DFT results

Calculations on Cs$_2$RaZn$_3$F$_{12}$ (R-3m, #166) with r2SCAN meta-GGA yield a nearest neighbours (Zn–F) of 1.87 Å, a nearest neighbours (Ra–F) of 2.75 Å and a nearest neighbours (Cs–F) of 2.91 Å.
Calculations on Sr(SeH)I (P6$_3$mc, #186) with r2SCAN+rVV10 yield an energy above hull of 35 meV/atom, a cohesive energy of 3.40 eV/atom, a density of 3.91 g/cm³ and a formation energy with spin-orbit coupling of -1.288 eV/atom.
With r2SCAN meta-GGA, we obtain for Rb$_2$NbOF$_5$ (I4mm, #107) an energy above hull of 30 meV/atom, a cohesive energy of 4.91 eV/atom and a density of 3.69 g/cm³.
With HSE06 hybrid DFT, we obtain for KScSSe (R3m, #160) an elastic constant C33 of 86.50 GPa, an elastic constant C44 of 29.07 GPa, a Poisson's ratio (Hill average) of 0.236, a longitudinal speed of sound in a polycrystal of 5.202 km/s, a transverse speed of sound in a polycrystal of 3.058 km/s and an elastic Debye temperature of 347.1 K.
With HSE06 hybrid DFT, we obtain for CsAt2F (P4/mmm) a calculated least direct gap of 1.67 eV, a calculated band gap with spin-orbit coupling of 0.99 eV and a calculated least direct gap with spin-orbit coupling of 0.99 eV.
Calculations on Zr$_2$Cr$_3$Si (Cmcm, #63) with r2SCAN meta-GGA yield an energy of formation of -0.21 eV/atom.
Calculations on Cs$_3$TlSe$_3$ (C2/m, #12) with r2SCAN+rVV10 yield a field gradient Vzz (Tl) of 23.4 ×10²¹ V/m² and a field gradient's asymmetry (Tl) of 0.60.
Calculations on Ta4MoMn (P4/mmm) with r2SCAN meta-GGA yield an electrons per atom (filled shells, Ta 5d) of 4.0, a band centre from the Fermi level (filled shells, Ta 5d) of -2.13 eV, an electrons per atom (filled shells, Mo 4d) of 5.4, a band centre from the Fermi level (filled shells, Mo 4d) of -2.02 eV, an electrons per atom (filled shells, Mn 3d) of 5.9 and a band centre from the Fermi level (filled shells, Mn 3d) of -1.65 eV.
Calculations on Hf$_2$CrIn (P4/mmm, #123) (+2.4% [100] uniaxial strain) with HSE03+SOC yield a density of states within about 0.2 eV of the Fermi level of 0.408 states/eV per atom, a mean Fermi velocity of 4.048 10⁵ m/s, an energy relative to the unstrained cell of 5.493 meV/atom and a uniaxial stress, positive in tension of 3.725 GPa.
Calculations on the NaI(110)/hexagonal CdS(10-10) interface with r2SCAN+rVV10 with HSE06 band edges yield a valence offset (film less substrate) of -0.0566 eV and a conduction offset (film less substrate) of 2.22 eV.
With HSE06 on a learned potential's paths, we obtain for $\mathrm{Cl_{i}}$ diffusion in CaBiO$_2$Cl (P2$_1$/m, #11) (ion charge: -1, path: the easiest) a migration barrier of 0.02 eV.
Calculations on Ca2Pd3O8 (C2/m) with r2SCAN meta-GGA yield a rms displacement along one axis at 0 K (Ca) of 0.046 Å, a rms displacement along one axis at 0 K (Pd) of 0.030 Å and a rms displacement along one axis at 0 K (O) of 0.054 Å.
With r2SCAN meta-GGA, we obtain for LaGa$_2$AlS$_6$ (C2/c, #15) a quadrupole coupling size (Ga) of 20.8 MHz, a highest NQR line (Ga) of 10.8 MHz, a field gradient Vzz (Al) of -1.95 ×10²¹ V/m², a field gradient's asymmetry (Al) of 0.51, a quadrupole coupling size (Al) of 6.91 MHz and a highest NQR line (Al) of 1.98 MHz.
Calculations on Ba$_2$NiPtO$_6$ (P-3m1, #164) with r2SCAN+U yield an electrons per atom (filled shells, O 2p) of 5.0 and a band centre from the valence band top (filled shells, O 2p) of -2.88 eV.
With HSE06 hybrid DFT, we obtain for KBa$_2$PuO$_6$ (P2$_1$/c, #14) a calculated band gap of 3.49 eV.
With r2SCAN meta-GGA, we obtain for Mg8InAl2 (Imm2) an absorption of a small sphere in water (400 to 700 nm) of 6.2 μm²/μm³ and an absorption of a small sphere in water (700 to 1350 nm) of 2.2 μm²/μm³.
Calculations on AlTe (R3m, #160) with r2SCAN+rVV10 and r2SCAN (remark: signs depend on the cell's orientation) yield a piezoelectric strain coefficient (d15) of 1.2 pC/N, a piezoelectric strain coefficient (d22) of -1.7 pC/N, a piezoelectric strain coefficient (d31) of 0.0 pC/N and a piezoelectric strain coefficient (d33) of 0.9 pC/N.
Calculations on YSc$_2$Al$_6$ (P6/mmm, #191) with MS-B86bl yield an energy of formation of -0.47 eV/atom.
Calculations on Cu$_2$CoGa (F-43m, #216) with r2SCAN meta-GGA yield an electrons per atom (filled shells, Cu 3d) of 9.7, a band centre from the Fermi level (filled shells, Cu 3d) of -3.34 eV, an electrons per atom (filled shells, Co 3d) of 7.9, a band centre from the Fermi level (filled shells, Co 3d) of -2.26 eV, an electrons per atom (filled shells, Ga 4s) of 1.3 and a band centre from the Fermi level (filled shells, Ga 4s) of -7.48 eV.
With r2SCAN+SOC, we obtain for Ag$_6$TaNbTe$_8$ (P-4m2, #115) a valence spin splitting of 3 meV and a conduction spin splitting of 0.00 meV.
Calculations on Cs$_2$HgF$_6$ (P6$_3$mc, #186) with r2SCAN meta-GGA yield a distance to the next valence band of its spin of 0.00 eV.
Calculations on Fr$_5$PdO$_2$Se (P4/mmm, #123) with r2SCAN+rVV10 yield a states at Fermi level with spin-orbit coupling of 0.39 per eV per atom.
With r2SCAN meta-GGA, we obtain for the (001) surface of Na4RuO4 (I4/m) an adsorption energy of OH by r2SCAN of -0.46 eV.
Calculations on LaGeF (Cmcm, #63) with r2SCAN meta-GGA yield an elastic constant (C44) of 66.8 GPa, an elastic constant (C55) of 59.7 GPa and an elastic constant (C66) of 49.6 GPa.
With r2SCAN+SOC, we obtain for CoAuS2 (P63/mmc) (remark: The undoped crystal's own electrons and holes change the coefficient by 10 μV/K or more up to 10¹⁹ per cm³ at 600 K and up to 10²⁰ at 900 K, and the second set's often at heavier doping and lower temperature too. Those values, of which some even have their sign reversed, hang on the gap, and on giving electrons and holes the same relaxation time. r2SCAN usually makes a gap too narrow. HSE06 gives these bands a gap of 1.17 eV) a undoped Seebeck coefficient (300 K) of -281 μV/K and a undoped Seebeck coefficient (600 K) of -215 μV/K.
Calculations on Ra2USe4 (Pbam) with r2SCAN+rVV10 yield an energy above hull of 27 meV/atom, a cohesive energy of 4.85 eV/atom, a density of 6.86 g/cm³ and a formation energy with spin-orbit coupling of -1.974 eV/atom.
Calculations on BaScHg$_2$Al$_2$ (P-3m1, #164) with HSE06 hybrid DFT yield a bulk modulus of 55 GPa.
With r2SCAN meta-GGA, we obtain for BaMg$_{12}$Au$_6$ (R-3m, #166) a colour CIELAB (L*) of 89, a colour CIELAB (a*) of -1, a colour CIELAB (b*) of 1 and a colour CIELAB (C*) of 2.
Calculations on Ca$_6$Mg$_5$Ga (Immm, #71) with r2SCAN meta-GGA yield a resistivity times mean free path along worst axis of 17.1 ×10⁻¹⁶ Ω m².
Calculations on TaCu$_3$Al$_2$ (P6$_3$/mmc, #194) with r2SCAN meta-GGA yield a density of states within about 0.4 eV of the Fermi level of 0.328 states/eV per atom.
With r2SCAN+rVV10, we obtain for CaLaBr4 (C2/c) a reflectance (450 nm) of 13 %, a reflectance (550 nm) of 15 %, a reflectance (633 nm) of 20 % and a reflectance (650 nm) of 20 %.
Calculations on MgHgSn2As4 (I-4) with r2SCAN+rVV10 yield a density of 5.71 g/cm³, an energy above competing phases of 13 meV/atom and a cohesive energy of 2.93 eV/atom.